- BiCuPdSe3 in P212121, F on Se's site, site 4a at 0.23 0.13 0.91, in the growth that favours it most: r²SCAN with HSE06 band edges E_form (EF at midgap) 1.30 eV